Calculated properties

Crystal, Symmetry, System, Theory, Remark, Result
cubic YMgPd₄, "F-43m, No. 216", -, DFT (r2SCAN), -, DOS at the Fermi level 0.41 per eV per atom
Si–a-Ga₂Zr₂O₇ interface, -, -, r2SCAN with hybrid band edges, a learned potential made the glass; this method failed its lab check, CBO (Ga₂Zr₂O₇ relative to Si) 0.515 eV; VBO (barrier for holes) 4.017 eV
CrB-type TaB, -, "(001) biaxial strain, ε∥ = +1.6%, ε⊥ = 0", hybrid DFT (HSE06), without LO-TO splitting, highest optical phonon frequency at Γ 604 cm-1
orthorhombic SrGa₄Se₇, "Pmn2₁, No. 31", -, r2SCAN with spin–orbit coupling, -, valence-band spin splitting 0.00 meV; linear-in-k valence-band spin-splitting parameter 0.07 eV Å; spin splitting of the conduction band 0.00 meV; spin-splitting strength α in the conduction band 0.05 eV Å